PBE predicts that L10 PtZn has a unit cell volume (2 atoms) of 29.18 Å³. r2SCAN gives Y3Ga (Immm) a unit cell volume (8 atoms) of 222.8 Å³. PET-OMAD-S (machine-learned potential) gives KBaHgAs (F-43m) a conventional cell volume (Z = 4) of 492.8 Å³. r2SCAN+rVV10 gives C2H6N4O (P21/c) a volume of the conventional unit cell of 449.3 Å³ and a number of formula units Z of 4. PBEsol+D3(BJ)-ATM gives LiRh2In (Fm-3m) a cell volume V (16 atoms) of 225.7 Å³ and a volume per atom of 14.11 Å³. r2SCAN predicts that W2Co3Be (Cmcm) has a unit cell volume of 282.5 Å³ and a number of atoms in the cell of 24. PBEsol predicts that Lu6GaAlC2 (P4/mmm) has a volume of the conventional unit cell (10 atoms) of 203.6 Å³. r2SCAN gives ScGaAl (Pnma) a volume of the conventional unit cell of 215.6 Å³ and a number of formula units Z of 4. r2SCAN predicts that Hg7F13 (P4/mmm) has a unit-cell volume of 290.0 Å³, a number of formula units Z of 1 and a volume per atom of 14.50 Å³. PET-MAD-S 1.6 (machine-learned potential) predicts that delta-AuSn (P63/mmc) has a volume of the unit cell of 91.83 Å³ and a number of atoms in the cell of 4. PBE predicts that GeSiN2O (P21) has a unit-cell volume (10 atoms) of 131.6 Å³. r2SCAN gives LiTiRuGa (F-43m) a cell volume V of 222.9 Å³ and a number of formula units Z of 4. r2SCAN predicts that CuCdGaO3 (P3m1) has a unit cell volume (Z = 1) of 66.86 Å³. PBEsol gives Pb2SnSTe2 (P3m1) a cell volume (Z = 1) of 179.1 Å³ and a volume per atom of 29.84 Å³. PBEsol predicts that AgHg2AlTe4 (I-42m) has a unit cell volume of 513.7 Å³ and a number of atoms in the cell of 16. PBEsol gives Nb4Ru (Fmmm) a cell volume of 333.4 Å³, a number of formula units Z of 4 and a volume per atom of 16.67 Å³.